First-principles data

PBE0 predicts that Tl2TeBr6 (P4/mnc) has a cell volume (18 atoms) of 636.1 Å³.
DFT-PBEsol gives yttrium disilicide (P6/mmm) a cell volume of 55.83 Å³ and a number of atoms in the cell of 3.
optB86b-vdW predicts that Pt3Se2 (R32) has a cell volume (hexagonal axes) of 284.5 Å³, a number of formula units Z of 3 and a volume per atom of 18.97 Å³.
PET-OMat-S (machine-learned potential) gives HgPbSSe (P63mc) a cell volume (Z = 2) of 265.2 Å³.